DFT results

Dy3GaO6 in Cmc21 / r²SCAN shifted to the HSE06 gap / refractive index at 589 nm (along a): 1.94 / refractive index at 589 nm (along b): 1.93 / refractive index at 589 nm (along c): 1.96
hexagonal RbMnH3 in #194 / r²SCAN shifted to the HSE06 gap / refractive index at 589 nm (across c): 1.90 / refractive index at 589 nm (along c): 2.28
monoclinic Rb3FeO3 in #12 / r²SCAN+U shifted to the HSE06 gap / refractive index at 589 nm (at 33° from c): 1.74 / refractive index at 589 nm (along b): 1.82 / refractive index at 589 nm (at 46° from a): 1.85
monoclinic C13H16O3Si in #9 / r²SCAN+rVV10 shifted to the HSE06 gap / refractive index at 589 nm (at 3° from c): 1.63 / refractive index at 589 nm (along b): 1.80 / refractive index at 589 nm (nearly perpendicular to the bc plane): 1.91
tetragonal PbAc2S4 in #122 / r²SCAN+rVV10 shifted to the HSE06 gap / refractive index at 589 nm (across c): 2.93 / refractive index at 589 nm (along c): 2.88
monoclinic InNb(PO4)2 in #12 / r²SCAN shifted to the HSE06 gap / refractive index at 589 nm (along b): 1.93 / refractive index at 589 nm (at 17° from a): 1.95 / refractive index at 589 nm (at 19° from c): 2.02
monoclinic LiCm2RuO6 in #14 / r²SCAN shifted to the HSE06 gap / refractive index at 589 nm (along c): 2.73 / refractive index at 589 nm (perpendicular to the bc plane): 2.83 / refractive index at 589 nm (along b): 2.90
triclinic MgSc2VO6 in #1 / r²SCAN+U shifted to the HSE06 gap / refractive index at 589 nm (at 51° from c): 2.06 / refractive index at 589 nm (at 39° from b): 2.08 / refractive index at 589 nm (at 24° from a): 2.19
SrBePaN3 in P21/m / r²SCAN shifted to the HSE06 gap / refractive index at 589 nm (at 38° from a): 2.33 / refractive index at 589 nm (at 50° from c): 2.62 / refractive index at 589 nm (along b): 2.64
rhombohedral Rb2CeTe3O12 in #166 / r²SCAN shifted to the HSE06 gap / refractive index at 589 nm (across c): 1.86 / refractive index at 589 nm (along c): 1.91
triclinic FrZnVP6O18 in #1 / r²SCAN+U shifted to the HSE06 gap / refractive index at 589 nm (at 47° from a): 1.56 / refractive index at 589 nm (at 31° from b): 1.57 / refractive index at 589 nm (at 43° from a): 1.59
rhombohedral Mg2MnWO6 in #146 / r²SCAN+U shifted to the HSE06 gap / refractive index at 589 nm (across c): 2.21 / refractive index at 589 nm (along c): 2.20
orthorhombic Ca3TaAs3O in #62 / r²SCAN shifted to the HSE06 gap / refractive index at 589 nm (along a): 2.89 / refractive index at 589 nm (along b): 3.67 / refractive index at 589 nm (along c): 3.79
AmGe2VO7 in C2 / r²SCAN+U shifted to the HSE06 gap / refractive index at 589 nm (along c): 1.89 / refractive index at 589 nm (along b): 1.97 / refractive index at 589 nm (perpendicular to the bc plane): 2.00
CaZr(AsO4)2 in I-4m2 / r²SCAN shifted to the HSE06 gap / refractive index at 589 nm (across c): 1.84 / refractive index at 589 nm (along c): 1.96
monoclinic C20H14N2O2 in #14 / r²SCAN+rVV10 shifted to the HSE06 gap / refractive index at 589 nm (at 43° from a): 2.09 / refractive index at 589 nm (along b): 2.10 / refractive index at 589 nm (at 37° from c): 2.67
monoclinic C8H14N2O9 in #4 / r²SCAN+rVV10 shifted to the HSE06 gap / refractive index at 589 nm (at 40° from a): 1.55 / refractive index at 589 nm (at 44° from c): 1.64 / refractive index at 589 nm (along b): 1.67
triclinic C14H28N4O18S2V2 in #2 / r²SCAN+rVV10 shifted to the HSE06 gap / refractive index at 589 nm (at 40° from c): 1.60 / refractive index at 589 nm (at 12° from b): 1.66 / refractive index at 589 nm (at 33° from a): 1.69
triclinic Na2Ag3F8 in #2 / r²SCAN shifted to the HSE06 gap / refractive index at 589 nm (at 42° from c): 1.57 / refractive index at 589 nm (at 34° from a): 1.68 / refractive index at 589 nm (at 24° from b): 1.80
trigonal LiTl2IrCl6 in #164 / r²SCAN+rVV10 shifted to the HSE06 gap / refractive index at 589 nm (across c): 2.11 / refractive index at 589 nm (along c): 2.07
monoclinic ScGa2MoO6 in #15 / r²SCAN+U shifted to the HSE06 gap / refractive index at 589 nm (nearly perpendicular to the bc plane): 2.02 / refractive index at 589 nm (along b): 2.08 / refractive index at 589 nm (at 3° from c): 2.11
triclinic C16H28N2NiO8 in #2 / r²SCAN+rVV10 shifted to the HSE06 gap / refractive index at 589 nm (at 34° from b): 1.58 / refractive index at 589 nm (at 22° from a): 1.60 / refractive index at 589 nm (at 49° from c): 1.65
trigonal RbYSnCl6 in #149 / r²SCAN+rVV10 shifted to the HSE06 gap / refractive index at 589 nm (across c): 1.85 / refractive index at 589 nm (along c): 1.78
tetragonal PbAlF5 in #87 / r²SCAN shifted to the HSE06 gap+SOC / refractive index at 589 nm (across c): 1.64 / refractive index at 589 nm (along c): 1.66